formula & symmetry & case & theory & remark & ω$_{max}$(Γ) [cm-1] & expt. \\
\hline
cubic diamond (carbon) & - & - & PET-OMAD-S (machine-learned potential) & without LO-TO splitting & 1272 & highest zone-centre phonon = 1332 cm⁻¹ (diamond, single crystal, Raman) \\
alpha-titanium & - & under biaxial strain of -2.4% in the (0001) plane, other dimensions fixed & MEAM (force field) & without LO-TO splitting & 274 & - \\
BeMgZnTe$_3$ & P3m1 & - & PBEsol & without LO-TO splitting & 469 & - \\
InGa$_2$AlP$_4$ & P-4m2 & - & PBEsol & without LO-TO splitting & 437 & - \\
inverse perovskite lithium barium fluoride & - & - & r2SCAN & without LO-TO splitting & 380 & - \\
MgAgAs-type hafnium nickel tin & - & under biaxial strain of +1.2% in the (001) plane & PBEsol & without LO-TO splitting & 224 & - \\
Hf2Pd & I4/mmm & -1% biaxial strain in the (001) plane & PBEsol & without LO-TO splitting & 173 & - \\
ScInAl$_2$N$_4$ & P4mm & - & PBEsol & without LO-TO splitting & 759 & - \\
IrRhAl$_2$ & P3m1 & - & PBEsol & without LO-TO splitting & 378 & - \\
SrZnOSe & P63mc & - & r2SCAN & without LO-TO splitting & 604 & - \\
RbB$_2$F$_7$ & Imm2 & - & r2SCAN+rVV10 & without LO-TO splitting & 1235 & - \\
orthorhombic potassium aluminate & - & - & r2SCAN & without LO-TO splitting & 925 & - \\